Computed values

| compound | space group | theory | result |
|---|---|---|---|
| orthorhombic YOs$_{2}$B$_{2}$ | Fddd | r2SCAN | unit cell volume 582.0 Å³; number of formula units Z 8 |
| Ca2LaYMg2Ta2O12 | P1 | r2SCAN | unit cell volume (20 atoms) 241.6 Å³; volume per atom 12.08 Å³ |
| tetragonal V$_{4}$Mn$_{2}$C$_{3}$ | P4/mmm | r2SCAN | unit cell volume 94.32 Å³; number of formula units Z 1; volume per atom 10.48 Å³ |
| triclinic Ni$_{6}$O$_{7}$ | P$\bar{1}$ | r2SCAN+U | unit cell volume 123.6 Å³; number of formula units Z 1 |
| tetragonal Ba$_{2}$SrPd$_{4}$Bi$_{3}$ | P$\bar{4}$m2 | r2SCAN+rVV10 | unit cell volume (10 atoms) 269.0 Å³ |
| Heusler FeCo$_{2}$Ge | Fm$\bar{3}$m | r2SCAN | unit cell volume 185.5 Å³; number of formula units Z 4 |
| tetragonal Ti$_{2}$VMo$_{2}$ | I4mm | r2SCAN | unit cell volume 155.3 Å³; number of atoms in the cell 10 |
| NiCoO2 | R-3m | r2SCAN | unit cell volume (hexagonal axes) 113.0 Å³; number of atoms in the cell 12 |
| hexagonal NaScTe$_{2}$ | P6$_{3}$/mmc | BEEF-vdW | unit cell volume 240.8 Å³; number of atoms in the cell 8 |
| ferroelectric LiTaO$_{3}$ | - | PET-MAD-S 1.6 (machine-learned potential) | unit cell volume (hexagonal axes, 30 atoms) 314.2 Å³; volume per atom 10.47 Å³ |
| orthorhombic Ti$_{4}$CuAg | Cmmm | HSE06 | unit cell volume 195.1 Å³; number of atoms in the cell 12 |
| tetragonal PdO | P42/mmc | PBE | unit cell volume 51.60 Å³; number of atoms in the cell 4 |
| trigonal Pb$_{3}$SnZn$_{2}$Te$_{6}$ | P3m1 | AM05 | unit cell volume (Z = 1) 358.1 Å³ |
| hexagonal Mg$_{3}$RhAl$_{3}$Si$_{2}$ | P$\bar{6}$2m | PBEsol | unit cell volume 151.8 Å³; number of formula units Z 1; volume per atom 16.86 Å³ |
| rhombohedral CdHgZn$_{3}$S$_{5}$ | R3m | SG4 | unit cell volume (hexagonal axes) 643.4 Å³; number of formula units Z 3 |
| Pt3Se2 | P-1 | r2SCAN+rVV10 | unit cell volume 1091 Å³; number of atoms in the cell 60 |